Calculated properties

Crystal; Symmetry; Theory; Result
rhombohedral BaMgPtAg; R3m; DFT-r2SCAN; "11 component of the elastic stiffness tensor in Voigt notation 89.7 GPa; 12 component of the elastic stiffness tensor in Voigt notation 36.3 GPa; 13 component of the elastic stiffness tensor in Voigt notation 28.5 GPa; 33 component of the elastic stiffness tensor in Voigt notation 69.0 GPa; 44 component of the elastic stiffness tensor in Voigt notation 19.7 GPa; 14 component of the elastic stiffness tensor in Voigt notation -1.0 GPa"
BaVN2; Cmce; DFT-r2SCAN; "11 component of the elastic stiffness tensor in Voigt notation 173 GPa; 12 component of the elastic stiffness tensor in Voigt notation 59.1 GPa; 13 component of the elastic stiffness tensor in Voigt notation 46.5 GPa; 22 component of the elastic stiffness tensor in Voigt notation 134 GPa; 23 component of the elastic stiffness tensor in Voigt notation 72.0 GPa; 33 component of the elastic stiffness tensor in Voigt notation 189 GPa"
ZnNiP2O7; P-1; r2SCAN+U; "44 component of the elastic stiffness tensor in Voigt notation 49.5 GPa; 55 component of the elastic stiffness tensor in Voigt notation 62.2 GPa; 66 component of the elastic stiffness tensor in Voigt notation 71.1 GPa; 14 component of the elastic stiffness tensor in Voigt notation 4.3 GPa; 15 component of the elastic stiffness tensor in Voigt notation 27.8 GPa; 16 component of the elastic stiffness tensor in Voigt notation -2.2 GPa"
monoclinic Ag₂Al₂Te₃Se; C2; r2SCAN+rVV10 and r2SCAN; "44 component of the elastic stiffness tensor in Voigt notation 22.2 GPa; 55 component of the elastic stiffness tensor in Voigt notation 14.5 GPa; 66 component of the elastic stiffness tensor in Voigt notation 23.9 GPa; 15 component of the elastic stiffness tensor in Voigt notation -7.6 GPa; 25 component of the elastic stiffness tensor in Voigt notation 1.4 GPa; 35 component of the elastic stiffness tensor in Voigt notation 4.6 GPa"
triclinic Pr₄V₅Si₄O₂₂; P-1; r2SCAN+U; "45 component of the elastic stiffness tensor in Voigt notation -0.1 GPa; 46 component of the elastic stiffness tensor in Voigt notation -3.1 GPa; 56 component of the elastic stiffness tensor in Voigt notation 1.9 GPa"
orthorhombic CaLaCo₂; Amm2; DFT-r2SCAN; "44 component of the elastic stiffness tensor in Voigt notation 24.4 GPa; 55 component of the elastic stiffness tensor in Voigt notation 19.2 GPa; 66 component of the elastic stiffness tensor in Voigt notation 24.4 GPa"
tetragonal Y₅GeSe₄; I4/m; DFT-r2SCAN; 16 component of the elastic stiffness tensor in Voigt notation 23.1 GPa
C15 MgZn₂; -; DFT-r2SCAN; "11 component of the elastic stiffness tensor in Voigt notation 122 GPa; 12 component of the elastic stiffness tensor in Voigt notation 50.5 GPa; 44 component of the elastic stiffness tensor in Voigt notation 57.5 GPa"